Computed values

When In<sub>2</sub>Sc<sub>6</sub>O in P-3m1 is calculated with DFT-r2SCAN, the exothermicity of the reaction with Mg(s) is 0.00 eV per Mg atom and the first-stage gravimetric Mg uptake capacity is 0.0 %.

We ran r²SCAN+rVV10 shifted to the HSE06 gap on Ba2CdAs2 in Cmc21 and found that its computed absorption edge offset above E<sub>g</sub> is 0.22 eV, its photon energy hν at the 10 per micron onset of direct absorption is 2.15 eV, its absorption coefficient at 589 nm from direct transitions is 9.0 per μm and its maximum theoretical PV efficiency for a 0.5-micrometer-thick absorber (direct absorption only) is 26.4 %.

When CsGeSbI<sub>6</sub> in P312 (P = 4 GPa) is calculated with DFT (LDA), the lowest ω<sub>opt</sub>(Γ) (< 0 if imaginary) is -34.39 1/cm.

When Pd<sub>4</sub>Ca<sub>3</sub>Si<sub>4</sub> in Immm is calculated with DFT-r2SCAN, the net magnetization is 0.00 μB per atom.

We ran DFT-r2SCAN on Cu<sub>4</sub>Pd<sub>3</sub>Zr<sub>2</sub> in C2/m and found that its mean imaginary part of the interband dielectric function from 800 to 2500 nm is 28.

We ran r²SCAN+U on InV2O6 in P-1 (remark: without LO-TO splitting) and found that its highest phonon wavenumber at q = 0 (without LO–TO splitting) is 843 1/cm.

We ran r²SCAN+SOC on LiInC<sub>2</sub>N<sub>4</sub> in Pbcn and found that its spin splitting ΔE<sub>VB</sub> is 0.00 meV, its spin-splitting parameter α of the valence band is 0.00 eV Å, its CB spin splitting is 0.00 meV and its spin-splitting strength α in the conduction band is 0.00 eV Å.

When RuB2 in Pmmn is calculated with DFT-r2SCAN (remark: without LO-TO splitting), the highest phonon wavenumber at q = 0 (without LO–TO splitting) is 829 1/cm.

When AlInCl<sub>6</sub> in C2 is calculated with HSE06+D3, the average volume per atom is 25.4 Å3/atom.

We ran DFT-r2SCAN on OsSrO<sub>3</sub> in C2/m and found that its computed band gap is 1.03 eV.

We ran r²SCAN+rVV10 on KZnSnTe3 in P21/m and found that its potassium electric field gradient (V<sub>zz</sub>) is -0.49 ×10²¹ V/m², its EFG asymmetry (K) is 0.95, its absolute value of eQV_zz/h at the potassium nucleus is 0.711 MHz, its position of the highest-frequency peak in the potassium NQR spectrum is 0.406 MHz, its zinc electric field gradient (V<sub>zz</sub>) is -0.98 ×10²¹ V/m² and its EFG asymmetry (Zn) is 0.59.

We ran DFT-PBEsol on Fe<sub>2</sub>GdSi<sub>2</sub> in I4/mmm and found that its lowest ω<sub>opt</sub>(Γ) (< 0 if imaginary) is 137.9 1/cm.

We ran DFT-r2SCAN on ZnZr<sub>2</sub>Sc in P4mm and found that its absolute value of eQV_zz/h at the zinc nucleus is 3.26 MHz and its position of the highest-frequency peak in the zinc NQR spectrum is 0.979 MHz.

When Ag<sub>4</sub>CuPd<sub>4</sub> in I4/mmm is calculated with DFT-r2SCAN, the E<sub>f</sub> is -0.04 eV atom⁻¹.

When WLu<sub>2</sub>O<sub>6</sub> in P2/c is calculated with DD-r²SCANH with spin-orbit coupling, the computed band gap is 5.38 eV.

We ran r²SCAN+rVV10 with HSE06 band edges on triclinic HZO (001) [baddeleyite (001)] covered by hafnium oxide (010) [Pbca] and found that its VBO (HfO<sub>2</sub> relative to HfZrO<sub>4</sub>) is -0.50 eV and its CBO (HfO<sub>2</sub> relative to HfZrO<sub>4</sub>) is 0.14 eV.